Calculated properties

When electrons in Ba3Zn5In2O11 [F-43m] is calculated with r²SCAN + SOC, the highest power factor over relaxation time (300 K) is 2.2 ×10¹⁰ W/(m K² s), the highest power factor over relaxation time (600 K) is 6.0 ×10¹⁰ W/(m K² s) and the highest power factor over relaxation time (900 K) is 11 ×10¹⁰ W/(m K² s). When orthorhombic Sr3Sn2O7(100) on tetragonal ZrO2(001) is calculated with r²SCAN+rVV10 with HSE06 band edges, the valence offset (film less substrate) is 0.769 eV and the conduction offset (film less substrate) is -0.793 eV. We ran DFT (r2SCAN) on a dilute Er impurity in ErMo15C8 [Cm, #8] and found that its heat of solution of the dopant is -0.01 eV, its heat of solution of the dopant at saturation is 1.22 eV and its change of volume by one atom of the dopant is 7.2 Å³. We ran r²SCAN+rVV10 on MgCd3Te4 [I-42m, #121] and found that its bulk modulus is 42 GPa. We ran DFT (r2SCAN) on the CoB (01-12) surface [R-3m, #166] (non-spin-polarized) and found that its surface energy is 2.27 J/m². When Ir2SbAsS2 [P21] (+4.5% shear strain between [100] and [010]) is calculated with hybrid DFT (HSE06), the mean distance to the nearest neighbour is 2.384 Å, the shortest distance from Ir to its first shell of neighbours is 2.373 Å and the longest distance from Ir to its first shell of neighbours is 2.564 Å. When MnFeCo3PtNi2 [P2/m, #10] is calculated with vdW-DF-cx, the density of states within about 0.4 eV of the Fermi level is 1.212 states/eV per atom, the spin polarisation near the Fermi level is -23.85 % and the largest spin moment on one atom is 3.224 μB. We ran hybrid DFT (HSE06) on Ca4RhZr4Ge7O28 [P1, #1] and found that its calculated band gap is 2.52 eV. When Ca3La4O9 [R3] is calculated with r²SCAN shifted to the HSE06 gap, the onset of direct absorption at 1 per μm is 5.41 eV, the calculated onset above band gap is 0.49 eV, the onset of direct absorption at 10 per μm is 6.03 eV, the direct absorption at 589 nm is 0.00 per μm and the efficiency of an ideal solar cell 0.5 μm thick by direct absorption is 0.0 %. We ran DFT (r2SCAN) on HfZrTiNi2Pd2As4 [Pm, #6] and found that its states at the Fermi level per eV per atom of its element (Hf 5d) is 0.20, its states at the Fermi level per eV per atom of its element (Zr 4d) is 0.29, its states at the Fermi level per eV per atom of its element (Ti 3d) is 0.36, its states at the Fermi level per eV per atom of its element (Ni 3d) is 0.17, its states at the Fermi level per eV per atom of its element (Pd 4d) is 0.062 and its states at the Fermi level per eV per atom of its element (As 4s) is 0.004. When Na2Cu2TeO6 [C2/m, #12] is calculated with r²SCAN+U, the electrons per atom (filled shells, O 2p) is 5.1 and the band centre from the valence band top (filled shells, O 2p) is -2.72 eV. When MoCrIr6 [P-6m2, #187] is calculated with DFT (r2SCAN), the resistivity times mean free path along worst axis is 10.6 ×10⁻¹⁶ Ω m² and the spin polarisation of current is 19 %.